First-principles data

rhombohedral Bi7SbSi6O24 [No. 146]
functional: derived from HSE06, and from the study of self-trapping (r²SCAN, with the carrier's self-interaction removed), with any spin-orbit correction
theoretical separation of the self-trapped hole level from the CBM (any SOC correction included in the gap): 2.75 eV

layered perovskite strontium orthotitanate
functional: derived from HSE06, and from the study of self-trapping (r²SCAN, with the carrier's self-interaction removed), with any spin-orbit correction
theoretical separation of the self-trapped hole level from the CBM (any SOC correction included in the gap): 1.93 eV

triclinic N3H12NaSn4F12 [No. 1]
functional: derived from HSE06, and from the study of self-trapping (r²SCAN+rVV10, with the carrier's self-interaction removed), with any spin-orbit correction
theoretical separation of the self-trapped hole level from the CBM (any SOC correction included in the gap): 1.84 eV